NiNF [P-3m1] by GW (G0W0 from r²SCAN) → separation of the spin-resolved valence band edges E_v↑ and E_v↓ 0.14 eV, renormalisation factor Z at the valence-band maximum 0.66, quasiparticle residue at the bottom of the conduction band 0.71